| formula | symmetry | theory | result |
|---|---|---|---|
| Pd3Ni | I4/mmm | r2SCAN | J_s 0.42 T; spin polarization at the Fermi level -65 % |
| Mn4V3Si | R-3m | r2SCAN | J_s 0.55 T; spin polarization at the Fermi level 83 % |
| In2RhBa8 | C2/m | r2SCAN | J_s 0.003 T; spin polarization at the Fermi level 22 % |
| MgFe6P4 | P-6m2 | r2SCAN | J_s 0.51 T; spin polarization at the Fermi level -44 % |
| Cr2Sr2O7 | P-1 | r2SCAN+U | J_s 0.15 T |
| Sn2Co3 | R-3m | r2SCAN | J_s 0.68 T; spin polarization at the Fermi level -25 % |
| Ba3YSn2O9 | P-3m1 | r2SCAN | J_s 0.051 T; spin polarization at the Fermi level -90 % |
| LiTi3Se6 | P-3m1 | r2SCAN+rVV10 | J_s 0.050 T; spin polarization at the Fermi level 61 % |